Calculations on Bi2VO5 [Ama2] with r2SCAN+U with the gap of HSE06, with independent particles yield a film's extinction coefficient k at 365 nm of 0.15 and a film's refractive index n at 365 nm of 2.48.